Calculated properties

rhombohedral La2MgPt6B in R-3m, no. 166
functional: r2SCAN
resistivity–mean free path product along the worst axis: 69.2 ×10⁻¹⁶ Ω m²

orthorhombic Cr2Pd6Pt in Fmmm, no. 69
functional: r2SCAN
resistivity–mean free path product along the worst axis: 10.5 ×10⁻¹⁶ Ω m²

tetragonal AgAl8 in I4/mmm, no. 139
functional: r2SCAN
resistivity–mean free path product along the worst axis: 8.81 ×10⁻¹⁶ Ω m²

monoclinic U4PSe3 in P2/m, no. 10
functional: r2SCAN
resistivity–mean free path product along the worst axis: 111 ×10⁻¹⁶ Ω m²